crystal & space group & case & theory & ⟨δ⟩ relative to NpAl$_{2}$ [mm/s] \\
\hline
Ce$_{2}$Np$_{2}$S$_{7}$ & Imm2 & 237Np Mössbauer parameters & r2SCAN meta-GGA & 8 \\